Calculated properties

With r2SCAN+rVV10, we obtain for La6Sn2AsSe3 (C2/m) a unscreened plasma energy of free electrons of 2.55 eV, a least unscreened plasma energy over polarisations of 2.40 eV, a lowest plasmon of 11.87 eV, a sunlight absorbed by an opaque piece of 64 %, a daylight through a 10 nm film of 47 % and a width of hyperbolic range of 0.00 eV.
Calculations on Mo2NiSi2 (P4/mbm) with HSE06 yield a volume of 13.1 Å³ per atom.
Calculations on the 193Ir nuclear gamma resonance (NGR) spectrum of Th2IrAs2 (P63/mmc) with r²SCAN yield an isomer shift against Ir metal (Ir) of 0.24 mm/s.
With r²SCAN, we obtain for Cs2Mg2(SO4)3 (P213) a bulk modulus of 61 GPa.
Calculations on Pd8PtAl2 (C2/m) with r²SCAN yield an absorption of a small sphere in water (400 to 700 nm) of 16 μm²/μm³ and an absorption of a small sphere in water (700 to 1350 nm) of 3.6 μm²/μm³.
Calculations on ZnGeO3 (zinc metagermanate) (Amm2) (+3% strain along the [010] axis, no transverse cell relaxation) with HSE06 yield a calculated smallest direct gap of 3.221 eV.
With PBEsol, we obtain for LiO8 (Cm) (shear strain of +1.5% between the [010] and [100] directions) a density of states within about 0.2 eV of the Fermi level of 0.287 states/eV per atom, an energy relative to the unstrained cell of 0.031 meV/atom and a shear stress of 0.335 GPa.
Calculations on CaAuSi (P-6m2) (fixed SrAuSi cell) with LDA yield a density of states within about 0.2 eV of the Fermi level of 0.480 states/eV per atom and a mean Fermi velocity of 6.389 10⁵ m/s.
Calculations on NaVTeO5 (P21/c) with r²SCAN yield a highest polar longitudinal frequency of 984 cm-1.
With r2SCAN+rVV10, we obtain for Tl3YBi2Se6 (C2/m) a volume of 29.2 Å³ per atom.
With r2SCAN+DMFT at 600 K with a fixed double counting, paramagnetic, we obtain for Li2Fe3Si3 (P4/nmm) (double counting: fixed, bands: r2scan, kelvin: 600) a paramagnet's gap by DMFT of 0.0 eV, a paramagnet's largest lasting local moment along one axis by DMFT of 1.01 μB and a largest instantaneous local moment along one axis by DMFT of 1.92 μB.
With r²SCAN, we obtain for LaRu2B6 (Immm) an interband ε2 (0.5 eV) of 44, an interband ε2 (0.75 eV) of 36, an interband ε2 (1 eV) of 34, an interband ε2 (1.25 eV) of 26, an interband ε2 (1.5 eV) of 22 and an interband ε2 (2 eV) of 22.
Calculations on Ba2TeSe2 (I4/mmm) with SG4 yield a calculated band gap of 1.04 eV.
Calculations on VO(PO4) (vanadyl phosphate) (P21/c) with r2SCAN shifted to the HSE06 gap yield a refractive index at 589 nm (nearly perpendicular to the bc plane) of 2.11, a refractive index at 589 nm (at 6° from c) of 2.16 and a refractive index at 589 nm (along b) of 2.17.
With r²SCAN, we obtain for YCu2Al5 (Immm) an interband ε2 (3 eV) of 21 and an interband ε2 (5 eV) of 5.5.
With PBEsol+DMFT, we obtain for V2S3Se (P3m1) a largest lasting moment of a d shell in the paramagnet of 0.492 μB, a largest instantaneous moment of a d shell of 1.832 μB and a mass enhancement of the quasiparticles of 1.488.